{"compound": "CrFe2Zn", "space_group": "Cmmm", "method": "DFT (r2SCAN)", "magnetisation [T]": 1.12, "spin polarisation at Fermi level [%]": 4}
{"compound": "iron aluminum oxide (FeAlO3)", "space_group": "R-3", "method": "hybrid DFT (HSE06)", "sizes of the largest moments within atomic spheres (Fe) [μB]": 3.99, "sizes of the largest moments within atomic spheres (O) [μB]": 0.19}